{"compound": "BaGeSb2", "space_group": "I-42d", "system": "start: HSE06", "method": "G₀W₀@HSE06 with spin-orbit coupling", "class margin from G₀W₀ quasiparticle energies [eV]": 0.52, "E_inv (G0W0, negative for inverted bands) [eV]": 0.52, "persistent inversion energy in the single-shot GW approximation [eV]": 0.52}